DFT results

- Sn₂SbSe (P4mm): r²SCAN+rVV10 G 16.6 GPa, Young's modulus 44.3 GPa, Poisson's ratio 0.34, mass per unit volume 6.45 g/cm3, bulk modulus B 43.3 GPa, A^U 12
- Ba₂(O₂)F₂ (P2₁/c): r2SCAN 5p orbital population per Ba atom (occupied states) 5.9, occupied Ba 5p band center relative to the valence band maximum -11.50 eV, 2p orbital population per O atom (occupied states) 4.7, occupied O 2p band center relative to the valence band maximum -2.84 eV, 2p orbital population per F atom (occupied states) 5.8, occupied F 2p band center relative to the valence band maximum -4.09 eV
- La₂NiN₃ (Immm): r²SCAN+SOC orbital magnetic moment of nickel with spins along c 0.025 μ_B
- MnNi2Cu (P4/mmm): r2SCAN reflectance at a wavelength of 450 nm 52 %, reflectance at a wavelength of 550 nm 52 %, reflectance at a wavelength of 633 nm 55 %, reflectance at a wavelength of 650 nm 56 %
- a-Zr₀.₇La₀.₃O₁.₃₄₅N₀.₃₃₆: r²SCAN+rVV10 (remark: a learned potential made the glass) dens. 5.77 g/cm3
- KNaGeO₃ (Pna2₁): r2SCAN electronic contribution to the dielectric constant 2.69, ionic permittivity 5.74, refractive index n 1.64, double refraction 0.012, reflectance in the transparent region below the gap 0.059, electronic polarizability αe 7.52 Å³ per formula unit
- La3S4 (I-43d): r2SCAN heat of formation -2.47 eV atom⁻¹; vs measured: formation enthalpy = -401 kcal/mol (298 K)
- C₃₀H₁₈F₁₂N₆P₂RhS₆ (C2/m): r²SCAN+rVV10 E_above_hull 256 meV atom⁻¹, cohesion energy 5.08 eV atom⁻¹, mass per unit volume 2.03 g/cm3